First-principles data

r²SCAN run on TaTiRu2 in P4/mmm finished: unit cell volume = 60.52 Å³, number of atoms in the cell = 4
r²SCAN run on rhombohedral CdAgSb2O7 in R3m finished: unit cell volume (hexagonal axes, 132 atoms) = 1632 Å³